Calculated properties

Ni3O4 (Cmmm), gap: own, wavelength: 589, thickness: 500 by r2SCAN+U with independent particles and r2SCAN+U's gap, at long wavelengths => n(0) (IPA) 2.74, IPA birefringence Δn(0) in the static limit 0.329
In2GeTe (I-42d), gap: own, wavelength: 589, thickness: 500 by r2SCAN with independent particles and r2SCANh's gap, at long wavelengths => n(0) (IPA) 3.531, IPA birefringence Δn(0) in the static limit 0.015
VWO4 (P-1), gap: HSE06, wavelength: 633, thickness: 200 by r2SCAN+U with independent particles and HSE06's gap, at long wavelengths => n(0) (IPA) 2.60, IPA birefringence Δn(0) in the static limit 0.226